Simulation summary

monoclinic K2TlInI4 (potassium thallium indium iodide) [P2/m, #10] / DFT-HSE06 / calculated Eg 3.28 eV
monoclinic Ta2FeRuAs2 (tantalum iron ruthenium arsenide) [Pm, #6] / DFT-r2SCAN / formation energy per atom -0.43 eV per atom
SrZnIrO5 [C2/c] / DFT-r2SCAN / hull distance 29 meV per atom / E_coh per atom 4.69 eV per atom / mass per unit volume 6.76 g cm⁻³ / formation energy per atom including spin-orbit coupling -1.626 eV per atom
orthorhombic intermetallic ScHf3Ir2 [Pmc21, #26] / DFT-r2SCAN / free-carrier plasma frequency 2.66 eV / rms electron group velocity at EF 2.60 ×10⁵ m/s / ρλ 20.1 ×10⁻¹⁶ Ω m² / minimum unscreened plasma frequency 2.09 eV / maximum plasma frequency 3.41 eV / resistivity scaling figure of merit ρλ for the best axis 12.6 ×10⁻¹⁶ Ω m²
tetragonal Y4S5 (yttrium sulfide) [I4/m, #87], wavelength: 633, thickness: 10 / DFT-r2SCAN / CIE a* 46 / color coordinate b* 2 / C* (CIE L*C*h) 46 / solar-weighted absorptance of a planar surface 52 % / T_vis (daylight, 10 nm thick film) 89 % / spectral width of the hyperbolic region 0.00 eV
monoclinic SrInF5 (strontium indium fluoride) [C2/c, #15], T = 300 K / DFT-r2SCAN / lattice component of thermal conductivity (κl) 2.3 W/(m K) / lattice thermal conductivity without isotope scattering 2.3 W/(m K) / polycrystalline lattice thermal conductivity (100 nm grain size) 2.0 W/(m K) / phonon thermal diffusivity Dph 0.80 mm²/s / isochoric volumetric heat capacity 2.83 MJ/(m³ K) / anharmonic phonon line width in % of frequency (heat-capacity-weighted average) 4.7
cubic Sr2BiInO6 (strontium bismuth indium oxide) [Pn-3, #201] / DFT-HSE06 / calculated minimum vertical gap between the valence and conduction bands 2.02 eV / calculated band gap with SOC 2.02 eV / calculated smallest direct gap including spin–orbit coupling (SOC) 2.02 eV
tetragonal VGaAsO [P4/nmm, #129] / DFT-r2SCAN / logarithmic volume derivative of the magnetic moment 0.44 / bulk modulus 64.2 GPa
non-crystalline Si0.59B0.31Ti0.1O1.845 / r2SCAN+rVV10 (remark: a learned potential made the glass; the cells have voids) / harmonic heat capacity at 500 K 1.00 J g⁻¹ K⁻¹ / harmonic heat capacity at 600 K 1.07 J g⁻¹ K⁻¹
monoclinic intermetallic Hf2GaAl [P21/m, #11] / DFT-r2SCAN / 400–700 nm absorption cross section per volume of a sphere in water in the small-particle limit 15 μm²/μm³ / 700–1350 nm absorption cross section per volume of a sphere in water in the small-particle limit 6.5 μm²/μm³
hexagonal TbCuGe (terbium copper germanide) [P63mc, #186] / DFT-PBEsol / mass per unit volume 8.89 g cm⁻³ / ΔE vs. competing phases -53 meV per atom / density of states at the Fermi level 0.16 per eV per atom
hexagonal ZrFe3Ge2 (zirconium iron germanide) [P63/mmc, #194], (10-14) surface / DFT-r2SCAN / surface energy per unit area 1.66 J/m²